Simulation summary

Experimentally, MnF2 (rutile, P42/mnm) has an ordered moment of 5 μB (for Mn). r²SCAN+U gives MnF2 (manganese fluoride) (#164) (remark: the magnetic order is undecided) a maximum on-site magnetic moment of 4.29 μ_B, a μ_0M_s of 1.42 T and an energy by which FM order is favored over the best competing order of 0.0 meV per magnetic atom.
HSE06+D3 gives Hf2BCl2 (#164) a volumetric mass density of 8.10 g cm⁻³.